r2SCAN gives KBeSb (P-6m2) a unit cell volume (Z = 1) of 83.58 Å³.
r2SCAN-L predicts that tetragonal Hf4CuGa (I422, no. 97) has a volume of the conventional unit cell (Z = 2) of 227.4 Å³.
r2SCAN gives CuSO4 (Pnma) a volume of the conventional unit cell of 272.6 Å³, a number of atoms in the cell of 24 and a volume per atom of 11.36 Å³.
vdW-DF3-opt2 gives L12 FePd3 a volume of the unit cell of 57.36 Å³, a number of formula units Z of 1 and a volume per atom of 14.34 Å³.
r2SCAN gives V3Fe3Sn4 (P3m1) a cell volume of 1422 Å³ and a number of formula units Z of 8.
r2SCAN+SOC gives monoclinic Au2Te2S (C2/m, no. 12) a conventional cell volume (Z = 4) of 566.1 Å³.
HSE06 gives hexagonal ZrAgIn (P6_3/mmc, no. 194) a unit cell volume of 123.2 Å³, a number of atoms in the cell of 6 and a volume per atom of 20.53 Å³.
PBEsol gives PbGe2Si5 (I-42m) a unit cell volume (Z = 2) of 362.1 Å³ and a volume per atom of 22.63 Å³.
SevenNet-0 (machine-learned potential) gives rhombohedral NaNbWO6 (R3, no. 146) a conventional cell volume (hexagonal axes) of 361.6 Å³ and a number of formula units Z of 3.
r2SCAN+rVV10 predicts that monoclinic KGdSnTe4 (P2_1, no. 4) has a unit cell volume of 509.6 Å³, a number of formula units Z of 2 and a volume per atom of 36.40 Å³.
r2SCAN gives tetragonal BeCdSn2As4 (I-42m, no. 121) a unit-cell volume (Z = 2) of 400.8 Å³.
SevenNet-0 (machine-learned potential) gives trigonal HfTi2SiC4 (P3m1, no. 156) (remark: doubtful: it relaxed to a cell whose proportions differ from the given one's by over 8%) a conventional cell volume (Z = 1) of 102.2 Å³.
PBEsol predicts that tetragonal Cs2RuCl5Br (I4mm, no. 107) has a unit cell volume of 529.0 Å³ and a number of atoms in the cell of 18.
r2SCAN gives hexagonal Fe7Al2Si4 (P6/mmm, no. 191) a unit cell volume (Z = 1) of 161.6 Å³.
PBEsol predicts that YAu2Si2 (I4/mmm) has a cell volume (Z = 2) of 179.9 Å³ and a volume per atom of 17.99 Å³.
PBEsol gives tetragonal CrCu2 (I4/mmm, no. 139) a cell volume V of 73.74 Å³, a number of atoms in the cell of 6 and a volume per atom of 12.29 Å³.
PBE+U gives GdAu4Si2 (P42/mmc) a volume of the unit cell of 524.7 Å³ and a number of atoms in the cell of 28.
OFR2 predicts that CrPt6Tl (P4/mmm) has a cell volume V (8 atoms) of 124.4 Å³ and a volume per atom of 15.55 Å³.
PBEsol predicts that monoclinic Ir7Al3 (C2/m, no. 12) has a cell volume (Z = 2) of 276.6 Å³.
r2SCAN gives VTa (P4/nmm) a unit cell volume (Z = 2) of 62.98 Å³ and a volume per atom of 15.74 Å³.
PET-OMat-S (machine-learned potential) predicts that monoclinic YHfFe2CGe2 (Cm, no. 8) has a volume of the conventional unit cell (Z = 2) of 210.7 Å³.
SevenNet-l3i5 (machine-learned potential) predicts that tetragonal CoFeAl (I4mm, no. 107) (remark: doubtful: it relaxed to a cell whose proportions differ from the given one's by over 8%) has a cell volume of 72.58 Å³ and a number of formula units Z of 2.
PBEsol predicts that Li2TeS3 (P21/c) has a unit cell volume of 464.9 Å³ and a number of formula units Z of 4.
PBEsol+D3 predicts that Cu3AsS4 (P-43m) has a volume of the conventional unit cell of 140.5 Å³ and a number of formula units Z of 1.